DFT results

At the r2SCAN meta-GGA level, Y5GaSi2 [I4/mcm] shows a mean atoms-in-molecules (AIM) basin volume for Y of 19.2 Å3, a mean atoms-in-molecules (AIM) basin volume for Ga of 40.6 Å3 and a mean atoms-in-molecules (AIM) basin volume for Si of 30.9 Å3.
At the r2SCAN meta-GGA level, Li2(BF4)F [I4_1/amd] shows a mean atoms-in-molecules (AIM) basin volume for Li of 3.0 Å3, a mean atoms-in-molecules (AIM) basin volume for B of 1.0 Å3 and a mean atoms-in-molecules (AIM) basin volume for F of 14.4 Å3.
At the r2SCAN meta-GGA level, Nb4NiRh4 [I4/mmm] shows a mean atoms-in-molecules (AIM) basin volume for Nb of 14.3 Å3, a mean atoms-in-molecules (AIM) basin volume for Ni of 11.8 Å3 and a mean atoms-in-molecules (AIM) basin volume for Rh of 16.8 Å3.
According to r2SCAN meta-GGA, Ba7Ir6O19 [C2/m] has a mean atoms-in-molecules (AIM) basin volume for Ba of 22.5 Å3, a mean atoms-in-molecules (AIM) basin volume for Ir of 11.7 Å3 and a mean atoms-in-molecules (AIM) basin volume for O of 12.5 Å3.